Al₆Au₈Pd in R-3 was studied in r2SCAN, where its Pd 4d PDOS at EF (states/eV/Pd atom) equals 0.24, its Au 5d PDOS at EF (states/eV/Au atom) equals 0.099 and its Al 3p PDOS at EF (states/eV/Al atom) equals 0.36.

Within r2SCAN, the (10-11) CuO₃Ta surface in R-3c is found to have a γ_surf of 0.9 J/m2.

AuCa₂Sb in P4/mmm was studied in AM05, where its atomic volume equals 25 Å³ per atom.

Within Boltzmann equation in r2SCAN+rVV10, with W's mass set to 31, WSi2As2P2 in R3m (temperature: 300, mass of: W, mass: 31.0) is found to have a relative coherence contribution to the lattice thermal conductivity at 300 K (BTE, r2SCAN, one element's mass changed) of 0.08 %, a 4-phonon to total scattering rate ratio τ_4ph⁻¹/τ_tot⁻¹ for heat-carrying modes with one element's mass rescaled (phonon BTE, r2SCAN, 300 K) of 6.1 %, a mean free path above which phonons carry half of the heat at 300 K (Boltzmann transport equation, r²SCAN, altered mass for one element) of 262.3 nm, a κL along a at 300 K (BTE, r2SCAN, one element's mass modified) of 90.93 W/m-K, a b-axis lattice thermal conductivity at 300 K (BTE, r2SCAN) with the atomic mass of one element changed of 90.93 W/m-K and a c-axis lattice thermal conductivity at 300 K from the Boltzmann transport equation in r2SCAN with the atomic mass of one element altered of 5.23 W/m-K.

Ba₂O₅S in C2/m was studied in r2SCAN, where its E_hull equals 28 meV atom⁻¹, its cohesion energy equals 5.16 eV atom⁻¹ and its ρ equals 4.54 g/cm³.

Within r2SCAN+rVV10, Ba₂BrO₂SSb in P2₁/m is found to have an electric field gradient Vzz at Br of -1.77 ×10²¹ V/m², an asymmetry parameter of the electric field gradient at Br of 0.86, a magnitude of the Br quadrupole coupling constant of 13.2 MHz and a highest pure quadrupole resonance frequency of bromine of 7.38 MHz.

Within r2SCAN, Cl₂Cu₂O₆PbTe₂ in P2₁ is found to have an elastic tensor component C44 of 40.6 GPa, an elastic tensor component C55 of 19.0 GPa, an elastic tensor component C66 of 20.4 GPa, an elastic tensor component C15 of 0.8 GPa, an elastic tensor component C25 of -1.8 GPa and an elastic tensor component C35 of -2.2 GPa.

CaGd₂O₄ in Pnma was studied in r2SCAN, where its mean Bader charge on calcium atoms equals 1.58 e, its mean Bader charge on gadolinium atoms equals 2.08 e and its mean Bader charge on oxygen atoms equals -1.43 e.

Within r2SCAN, Cu₂Si₄TaTi in P4mm is found to have an elastic tensor component C11 of 294 GPa, an elastic tensor component C12 of 121 GPa, an elastic tensor component C13 of 98.7 GPa, an elastic tensor component C33 of 243 GPa, an elastic tensor component C44 of 133 GPa and an elastic tensor component C66 of 146 GPa.

A neutral W vacancy in Mo₅TaW in I4mm (relative to the pure elements, supercell of 35 atoms) was studied in r2SCAN+SOC (remark: doubtful: it includes the strain energy of another functional's geometry), where its E_f equals 4.0 eV.

Within r2SCAN+rVV10, NiPd₂Te₆ in C2/m is found to have a computed band gap with SOC of 0.00 eV.

F₄Fr₅H in I4/m was studied in HSE12+SOC, where its computed energy gap equals 4.0 eV.

Within r2SCAN, Cu₃Ti₂ in I4/mmm (remark: the magnetic order is undecided) is found to have a net magnetic moment μ of 0.0 μB per atom.

Within EAM (force field), Pt2Cu3Ni3 in Fmmm is found to have an atomic volume of 12 Å³ per atom.

Recoil-free γ-ray resonance absorption by osmium-189 in Na₂O₆OsRu in P2₁/c was studied in r2SCAN, where its osmium isomer shift δIS (rel. to Ir-189 source) equals -0.34 mm/s.

Within r2SCAN+U+rVV10, scacchite (Cl₂Mn) is found to have an electron effective mass m* of 1.80 m₀.

Within r2SCAN+U, BaO₂₀Ti₁₁ in P-1 is found to have an elastic tensor component C24 of 0.9 GPa, an elastic tensor component C25 of 0.7 GPa, an elastic tensor component C26 of 13.1 GPa, an elastic tensor component C34 of 2.8 GPa, an elastic tensor component C35 of -2.0 GPa and an elastic tensor component C36 of 3.1 GPa.

ordered In₄.₅Ga₀.₅Bi in P4/mmm was studied in r2SCAN, where its mean Bader charge on indium atoms equals 0.08 e, its mean Bader charge on gallium atoms equals -0.10 e and its mean Bader charge on bismuth atoms equals -0.30 e.

CdIn₂Se₄ in I-42m was studied in r2SCAN+rVV10, where its electric field gradient Vzz at Se equals -16.1 ×10²¹ V/m² and its asymmetry parameter of the electric field gradient at Se equals 0.52.

SrSnSe2 in Pmc21 was studied in GLLB-SC, where its mh* (harmonic average over directions) equals 0.152 m₀.

Bi₆MgO₂₀P₄ in P-1 was studied in HSE06, where its computed energy gap equals 4.8 eV.

CdMg₂N₂ in C2/m was studied in SevenNet-l3i5 (machine-learned potential), where its atomic volume equals 15 Å³ per atom.

Cs4AuHCl2 in P2/m (+1.5% uniaxial strain along [010]) was studied in r2SCAN, where its strain-induced change in total energy equals 0.297 meV atom⁻¹ and its uniaxial stress (tension positive) equals 0.150 GPa.

Within rev-vdW-DF2, an Y dopant on a Sn site in L12 Pd₃Sn (substitution level 1/8) is found to have a computed electronic gap between occupied and empty levels of 0.000 eV.